Computed values

* BaZnNiGa (R3m): r²SCAN+rVV10 product of resistivity and electron mean free path in the ab plane 12.38 10⁻¹⁶ Ω m², ρ<sub>0λ</sub> along c 43.59 10⁻¹⁶ Ω m²